Calculated properties

## CdI6Pb2 in P-31m, at 1.5 GPa
rVV10 results
remark: without LO-TO splitting
highest phonon wavenumber at q = 0 (without LO–TO splitting): 120 1/cm

## Ta3Tl in P4/mmm, at 3 GPa
r2SCAN results
remark: without LO-TO splitting
highest phonon wavenumber at q = 0 (without LO–TO splitting): 187 1/cm